Calculated properties

1. Sr-Pt-Ag-Zn compound Sr2Pt4AgZn3 (P-4m2): r2SCAN mean atoms-in-molecules (AIM) charge on Sr 1.44 e, mean atoms-in-molecules (AIM) charge on Pt -0.98 e, mean atoms-in-molecules (AIM) charge on Ag -0.07 e, mean atoms-in-molecules (AIM) charge on Zn 0.37 e
2. strontium phosphide (SrP3) (C2/m): r2SCAN mean atoms-in-molecules (AIM) charge on Sr 1.46 e, mean atoms-in-molecules (AIM) charge on P -0.49 e
3. Hf-Pd-Al compound HfPd4Al5 (P4/mmm): r2SCAN mean atoms-in-molecules (AIM) charge on Hf 0.64 e, mean atoms-in-molecules (AIM) charge on Pd -1.85 e, mean atoms-in-molecules (AIM) charge on Al 1.36 e
4. Ba-Ga-Sn compound Ba4GaSn3 (Pmm2): r2SCAN mean atoms-in-molecules (AIM) charge on Ba 1.18 e, mean atoms-in-molecules (AIM) charge on Ga -1.01 e, mean atoms-in-molecules (AIM) charge on Sn -1.23 e